DFT results

| crystal | symmetry | theory | result |
|---|---|---|---|
| Sm2Mg2Zn15 | R-3m, no. 166 | r2SCAN meta-GGA | cell volume V (hexagonal axes, Z = 3) 926.8 Å³ |
| CdInIO6 | P321 | HSE06+D3 | cell volume V 335.3 Å³; number of formula units Z 3 |
| Nb6Mo5Ti | Immm, no. 71 | DFT (PBEsol) | cell volume V 392.3 Å³; number of formula units Z 2 |
| inverse Heusler Fe2CoGe | - | DFT (PBEsol) | cell volume V (16 atoms) 178.6 Å³; volume per atom 11.16 Å³ |
| wurtzite cadmium telluride | P63mc, no. 186 | DFT (PBEsol) | cell volume V (4 atoms) 136.7 Å³ |
| Ag3Hg2In3Te2Se6 | P1, no. 1 | PET-MAD-S 1.6 (machine-learned potential) | cell volume V 475.0 Å³; number of atoms in the cell 16 |
| Al2PAs | F-43m | GFN1-xTB (tight binding) | cell volume V 1372 Å³; number of formula units Z 16 |
| KMnSb | P4/nmm | DFT (PBE) | cell volume V 175.7 Å³; number of atoms in the cell 6 |
| MgCdS2 | P3m1, no. 156 | DFT (PBE) | cell volume V 97.84 Å³; number of atoms in the cell 4 |
| In4As3Sb | P3m1, no. 156 | PET-OMat-S (machine-learned potential) | cell volume V 251.2 Å³; number of atoms in the cell 8 |
| Ba2SrZr3O9 | P63/m, no. 176 | r2SCAN meta-GGA | cell volume V (30 atoms) 454.8 Å³; volume per atom 15.16 Å³ |
| CdBe4S3Te2 | Imm2, no. 44 | DFT (PBEsol) | cell volume V (Z = 2) 381.2 Å³ |
| Ba2Co2Zn | R-3m, no. 166 | r2SCAN+rVV10 | cell volume V (hexagonal axes) 425.8 Å³; number of atoms in the cell 15; volume per atom 28.39 Å³ |
| LuMgRh4Sn2 | R-3m, no. 166 | r2SCAN meta-GGA | cell volume V (hexagonal axes) 395.8 Å³; number of atoms in the cell 24 |
| Sc2ZrCo | Pnma, no. 62 | r2SCAN meta-GGA | cell volume V (Z = 4) 322.7 Å³ |
| KCuVO4 | I-4, no. 82 | r2SCAN meta-GGA | cell volume V (14 atoms) 218.7 Å³ |
| CsMnBr3 | P63/mmc | SCAN | cell volume V (10 atoms) 325.6 Å³; volume per atom 32.56 Å³ |
| In8SiGe3O4 | C2, no. 5 | DFT (PBEsol) | cell volume V 686.3 Å³; number of formula units Z 2 |
| Ba2LaAu | Pmmn, no. 59 | PET-OMat-S (machine-learned potential) | cell volume V 361.2 Å³; number of formula units Z 2 |
| Sc4AlInN6 | Pm, no. 6 | DFT (PBEsol) | cell volume V (12 atoms) 131.4 Å³ |
| BaPd2Al | Pmmn, no. 59 | DFT (PBEsol) | cell volume V 186.3 Å³; number of formula units Z 2 |
| Pb2SeTe | R-3m, no. 166 | DFT (PBEsol) | cell volume V (hexagonal axes) 376.2 Å³; number of formula units Z 3 |
| Ga3P2Sb | P3m1, no. 156 | DFT (PBE) | cell volume V (6 atoms) 142.3 Å³ |
| Ti2Cr2AlC3 | P63/mmc | r2SCAN meta-GGA | cell volume V (16 atoms) 175.2 Å³; volume per atom 10.95 Å³ |